- LuWB4 in #65: HSE06 magnetic moment 0.00 μB per formula unit
- Cu5HgSn2Te4Se4 in #111: r2SCAN magnetic moment 0.00 μB per formula unit
- TiAlO3 in R3c: PBEsol (remark: another spin order may be lower) magnetic moment 1.0 μB per formula unit
- Ti4ZnC3 in P63/mmc: r2SCAN magnetic moment 0.00 μB per formula unit
- Ni2Cr2Ti2O9 in #165: r2SCAN+U magnetic moment 0.00 μB per formula unit
- CsSb2S4 in #2: r2SCAN magnetic moment 0.00 μB per formula unit
- α-lithium aluminium oxide: r2SCAN magnetic moment 0.00 μB per formula unit
- BiSc7Al24N32 in #35: r2SCANh magnetic moment 0.00 μB per formula unit
- SrGaH5 in #167: r2SCAN+rVV10 magnetic moment 0.00 μB per formula unit
- Cs3LiSn4 in #115: r2SCAN magnetic moment 0.00 μB per formula unit
- Sr6Mn3O11 in #71: r2SCAN+U magnetic moment 0.00 μB per formula unit
- Ba2PdZrO6 in #225: r2SCAN magnetic moment 0.00 μB per formula unit